Zn$_{3}$InAlO$_{6}$ in R3m, #160 by r²SCAN, quasi-harmonic to first order, at constant pressure, with the electrons' part, if any -> heat capacity at constant pressure at 300 K by r2SCAN 212 J/(mol K)